DFT results

PBEsol predicts that rock-salt ZrN (space group Fm-3m) has a cell volume (Z = 4) of 93.89 Å³.

revPBE+D3 predicts that SnGeO₄ (space group I4₁md) has a cell volume of 273.6 Å³, a number of formula units Z of 4 and a volume per atom of 11.40 Å³.